First-principles data

According to DFT-r2SCAN, ordered Al0.5In1.5Ga2N3Sb in Pm, monoclinic has a volume of the conventional unit cell of 261.5 Å³ and a number of atoms in the cell of 16. According to DFT-r2SCAN, Pt3Pd3Y2Si in P1, triclinic has a unit cell volume (9 atoms) of 158.1 Å³ and a volume per atom of 17.57 Å³. According to DFT-PBEsol, Pt2CoFe in Pmmm, orthorhombic has a unit cell volume of 52.77 Å³ and a number of atoms in the cell of 4. According to DFT-PBEsol, B5P3AsSb in R3m, rhombohedral has a unit cell volume (hexagonal axes) of 394.6 Å³, a number of formula units Z of 3 and a volume per atom of 13.15 Å³. At the r2SCAN0 level, CsBePO4 in Pnma shows a unit cell volume (28 atoms) of 391.4 Å³ and a volume per atom of 13.98 Å³. According to r2SCAN+D3(BJ), W3NbSSe7 in Cm, monoclinic has a unit cell volume (24 atoms) of 492.5 Å³ and a volume per atom of 20.52 Å³. At the PBE+U level, MnFe4O8 in C2/m, monoclinic shows a unit cell volume (26 atoms) of 316.4 Å³. At the DFT-r2SCAN level, ErLaO3 in P3m1, trigonal shows a unit-cell volume (5 atoms) of 73.65 Å³. At the PET-OMat-S (machine-learned potential) level, NaLiClBr in R3m, rhombohedral shows a volume of the conventional unit cell (hexagonal axes) of 264.5 Å³ and a number of formula units Z of 3. According to DFT-HSE06, RhPd3La4 in P-1, triclinic has a unit cell volume (Z = 2) of 403.4 Å³. At the DFT-HSE06 level, Ga5In3O12 in Ia-3d, cubic shows a unit cell volume of 1774 Å³ and a number of formula units Z of 8. According to DFT-PBEsol, V3HfN4 in Pm-3m, cubic has a unit-cell volume (Z = 1) of 74.73 Å³. According to DFT-r2SCAN, Sn4Cr in Im-3m, cubic has a cell volume V of 256.2 Å³ and a number of atoms in the cell of 10. At the r2SCAN+rVV10 level, InYS3 in R3m, rhombohedral shows a conventional cell volume (hexagonal axes, Z = 3) of 380.1 Å³. At the DFT (LDA) level, CuLi2As in P63/mmc, hexagonal shows a conventional cell volume (8 atoms) of 112.8 Å³. At the DFT-PBE level, PbBaGe2O6 in P4/mmm, tetragonal shows a unit cell volume (Z = 1) of 124.7 Å³ and a volume per atom of 12.47 Å³. According to DFT-PBEsol, Sc5PdIn4 in P4/mmm has a conventional cell volume of 208.5 Å³ and a number of formula units Z of 1. According to MACE-MPA-0 (machine-learned potential), Li5NCl2 in P2/m, monoclinic has a volume of the unit cell (16 atoms) of 226.3 Å³ and a volume per atom of 14.14 Å³. At the PET-MAD-S 1.6+D3(BJ) (machine-learned potential) level, Ca2PbF6 in P-3m1, trigonal shows a unit-cell volume of 131.9 Å³, a number of atoms in the cell of 9 and a volume per atom of 14.66 Å³. At the PBE0 level, HfCdAg2Se2Te2 in Fmm2, orthorhombic shows a unit cell volume (Z = 4) of 987.3 Å³. At the DFT-r2SCAN level, ZnKSb in P63/mmc, hexagonal shows a cell volume V of 187.0 Å³ and a number of formula units Z of 2. According to rev-vdW-DF2, BiTlO2 in R3m, rhombohedral has a cell volume V (hexagonal axes, 12 atoms) of 220.8 Å³. At the DFT-PBEsol level, ordered Ca3Sn0.5Si0.5N in Fm-3m, cubic shows a conventional cell volume of 880.9 Å³ and a number of atoms in the cell of 40. According to PET-MAD-S 1.6 (machine-learned potential), AlZn4Zr5 in P4/mmm, tetragonal has a volume of the conventional unit cell (10 atoms) of 185.0 Å³.